Task: estimate the BEEF-vdW against the same mixture result for PbAu8Si [P-42m] (compare: mixture) (remark: relaxed again to a volume 8% larger than its try's).
Answer: BEEF-vdW energy relative to the mixture of competing phases 150 meV/atom

Task: estimate the BEEF-vdW against the same mixture result for In2Ni3Se2 shandite (compare: mixture).
Answer: BEEF-vdW energy relative to the mixture of competing phases 8 meV/atom

Task: estimate the BEEF-vdW against the same mixture result for SrIn3 [P63/mmc] (compare: mixture).
Answer: BEEF-vdW energy relative to the mixture of competing phases -16 meV/atom

Q: What does BEEF-vdW against the same mixture give for Sc3AsSe2I2 [Immm] (compare: mixture)?
A: The BEEF-vdW energy relative to the mixture of competing phases is 16 meV/atom.